Simulation summary

According to PBEsol+D3(BJ), rocksalt zinc monoxide [Fm-3m, #225] has a unit cell volume (Z = 4) of 76.05 Å³.
According to MACE-MPA-0 (machine-learned potential), Ge2SbNbO6 [Amm2] has a volume of the conventional unit cell of 329.5 Å³, a number of atoms in the cell of 20 and a volume per atom of 16.47 Å³.
At the vdW-DF3-opt2 level, LaTe3 [Cmcm] shows a volume of the unit cell (Z = 4) of 510.1 Å³.
According to PET-MAD-S 1.6 (machine-learned potential), Pb2Cd2Se2TeS [P4/mmm, #123] has a conventional cell volume of 217.1 Å³ and a number of atoms in the cell of 8.
At the PBEsol level, MgSrNF [R3m] shows a unit-cell volume (hexagonal axes) of 211.6 Å³ and a number of atoms in the cell of 12.
At the r2SCAN level, CrPd12Cu3 [P4/mmm, #123] shows a cell volume V (16 atoms) of 228.5 Å³.
At the r2SCAN level, Zr3NbAl8 [R3m, #160] shows a unit cell volume (hexagonal axes) of 616.0 Å³ and a number of formula units Z of 3.
According to AM05, Li2PbGeSe4 [I-42m, #121] has a volume of the unit cell of 376.2 Å³ and a number of formula units Z of 2.
According to PBE, RbLaRu4As4 [P4/mmm, #123] has a unit cell volume of 214.8 Å³, a number of formula units Z of 1 and a volume per atom of 21.48 Å³.
At the r2SCAN level, Sc3P2S [P63/mmc, #194] shows a cell volume of 445.2 Å³ and a number of atoms in the cell of 24.
At the PBEsol level, Ga3YN4 [Cm] shows a cell volume V (16 atoms) of 206.7 Å³ and a volume per atom of 12.92 Å³.
At the r2SCAN+rVV10 level, NaCaYMgCo3Si3 [P4/nmm, #129] shows a volume of the conventional unit cell (20 atoms) of 369.4 Å³.
At the r2SCAN level, Li4ScRhSn2 [R3m, #160] shows a conventional cell volume (hexagonal axes, 24 atoms) of 410.6 Å³ and a volume per atom of 17.11 Å³.
At the PET-OMat-S (machine-learned potential) level, In2SnBr2I2 [C2/m] shows a unit cell volume (14 atoms) of 554.5 Å³ and a volume per atom of 39.61 Å³.
According to HSE06, LiCuO [I4/mmm, #139] has a cell volume V (Z = 8) of 274.1 Å³.
According to r2SCAN, Mg2Al3GaO8 [Cm, #8] has a volume of the unit cell (28 atoms) of 269.0 Å³.